Computed values

compound, space group, functional, N(EF) [per eV per atom]
La₈In₂Bi, "C2/m, no. 12", r²SCAN, 1.09
La₃PdGa₁₀, "Pmmm, no. 47", r²SCAN, 0.32
Sc₂PdSn, "P2₁/m, no. 11", r²SCAN, 0.28
Sr₂Pd₄BiSb₃, "P4̄m2, no. 115", r²SCAN, 0.39
La3Pd2Au4, C2/m, r²SCAN, 0.63
CaCoIrB₂, "I4̄m2, no. 119", r²SCAN, 0.15
NbIrSi, P21/m, r²SCAN, 0.40
ScTiRu₂, "Fm3̄m, no. 225", r²SCAN, 0.50